Calculated properties

Formula, Symmetry, Functional, "Calculated band gap, with any spin-orbit shift, less the depth of the self-trapped hole's level [eV]"
YTa3O9, "P21/m, #11", "derived from HSE06, and from the study of self-trapping (r2SCAN, with the carrier's self-interaction removed), with any spin-orbit correction", 2.45